First-principles data

HSE06 hybrid DFT run on CuHf3 (P4/mmm) finished: volume of the unit cell = 79.64 Å³, number of formula units Z = 1
DFT (PBE) run on BaCs4S3 (Cmcm) finished: unit cell volume (Z = 4) = 1748 Å³
LAK run on body-centered cubic W finished: cell volume V = 32.30 Å³, number of atoms in the cell = 2
r2SCAN meta-GGA run on ordered K0.5Li0.5MgBi (P-3m1) finished: unit cell volume = 177.2 Å³, number of atoms in the cell = 6
mBEEF run on HfFeZn4 (F-43m) finished: volume of the conventional unit cell = 329.7 Å³, number of atoms in the cell = 24, volume per atom = 13.74 Å³
r2SCAN+D4 run on C16H11IO (P1) finished: unit cell volume = 318.8 Å³, number of atoms in the cell = 29
DFT (PBEsol) run on In2Al2As2PSb (Cm) finished: unit-cell volume (16 atoms) = 416.2 Å³
r2SCAN meta-GGA run on Ge5Ti6 (Ibam) finished: cell volume V (44 atoms) = 697.8 Å³
DFT (PBE) run on BO3V (P-1) finished: unit cell volume = 165.4 Å³, number of formula units Z = 4
DFT (PBEsol) run on BaO3Ta (Pm-3m) finished: unit cell volume = 67.41 Å³, number of atoms in the cell = 5, volume per atom = 13.48 Å³
PET-OMat-S (machine-learned potential) run on Hf3Co3Cu4 (P3m1) finished: cell volume (10 atoms) = 149.0 Å³, volume per atom = 14.90 Å³
DFT (PBEsol) run on Ga5InN6 (P3m1) finished: unit cell volume = 144.2 Å³, number of atoms in the cell = 12, volume per atom = 12.01 Å³
HSE06+D3 run on tetragonal ZrOS (P4/nmm) finished: cell volume V = 78.90 Å³, number of atoms in the cell = 6
r2SCAN+U+rVV10 run on AgBr9K3Mn2 (P-3m1) finished: unit cell volume (15 atoms) = 445.2 Å³
r2SCAN meta-GGA run on BiCs2H6Rb (Fm-3m) finished: unit cell volume (Z = 4) = 963.8 Å³, volume per atom = 24.10 Å³
DFT-LDA run on alpha-AgGaO2 (R-3m) finished: unit cell volume (hexagonal axes) = 140.4 Å³, number of formula units Z = 3
PBEsol+D3(BJ) run on AlGa3In2N6 (Cm) finished: unit cell volume (24 atoms) = 298.8 Å³
DFT-LDA run on BaHfN2 (R3m) finished: unit cell volume (hexagonal axes, 12 atoms) = 224.9 Å³, volume per atom = 18.74 Å³
PET-OMAD-S (machine-learned potential) run on ordered Sn0.8Ge0.2Se (I4) finished: unit cell volume (20 atoms) = 510.7 Å³
SevenNet-0+D3(BJ) (machine-learned potential) run on BiLaO3 (Pmm2) finished: cell volume V (Z = 1) = 90.83 Å³, volume per atom = 18.17 Å³
r2SCAN meta-GGA run on fluorite-type Al2Pt finished: conventional cell volume (12 atoms) = 205.5 Å³
PBE+U run on EuP2Ru4 (P42/mnm) finished: cell volume V = 216.9 Å³, number of formula units Z = 2, volume per atom = 15.49 Å³
HSE06 hybrid DFT run on ordered Ti0.5Zr0.5WC2 (P2/m) finished: volume of the conventional unit cell (8 atoms) = 85.58 Å³
HSE06+D3 run on Bi2GeTe4 (R-3m) finished: unit-cell volume (hexagonal axes, 21 atoms) = 638.0 Å³
DFT-LDA run on ordered Sr1.5Ca0.5CuSb (P-4m2) finished: unit-cell volume = 213.0 Å³, number of atoms in the cell = 8
r2SCAN meta-GGA run on As2Ni4Sc (P42/mnm) finished: cell volume = 184.2 Å³, number of formula units Z = 2
HSE12+SOC run on CaGaSi (Pmmm) finished: cell volume V (6 atoms) = 130.0 Å³
r2SCAN meta-GGA run on Hf4VBi2 (I4/mcm) finished: unit-cell volume (Z = 4) = 665.8 Å³
AM05 run on Hg2WMoN4 (P-6m2) finished: unit cell volume (8 atoms) = 96.43 Å³
r2SCAN meta-GGA run on HKS (P21/m) finished: volume of the unit cell (Z = 2) = 138.8 Å³
DFT (PBEsol) run on CrVO4-type O4PV (remark: not the ground state) finished: cell volume (Z = 4) = 255.3 Å³
r2SCAN meta-GGA run on F6K2Re (P-3m1) finished: cell volume V = 133.7 Å³, number of formula units Z = 1